First-principles data

Calculations on NaTlPbO2 in P21/m with r2SCAN+rVV10 yield a magnetic moment of 0.00 μB per formula unit.
Calculations on potassium indium tungstate (KInW2O8) in P-3m1, No. 164 with r2SCAN meta-GGA yield a total magnetic moment per formula unit of 0.00 μB.
With r2SCAN meta-GGA, we obtain for Gd2ONF in P-3m1, No. 164 a total magnetization of 0.00 μB per formula unit.
Calculations on ReAu2Cl6 (rhenium gold chloride) in R-3, No. 148 with DFT-LDA (remark: not the ground state) yield a net magnetic moment of 0.80 μB per formula unit.
Calculations on Mn3Cr3Se8 (manganese chromium selenide) in R-3m, No. 166 with r2SCAN meta-GGA yield a net moment per formula unit of 23.00 μB.
With r2SCAN meta-GGA, we obtain for CeAuSn in P63/mmc a magnetic moment of 0.00 μB/formula unit.
With r2SCAN meta-GGA, we obtain for KCoSbO4 in R-3, No. 148 (remark: another spin order may be lower) a M_tot per f.u. of 3.00 μB.
Calculations on CdMn7O12 (cadmium manganese oxide) in Im-3, No. 204 with r2SCAN+U yield a magnetic moment per formula unit of 27.0 μB.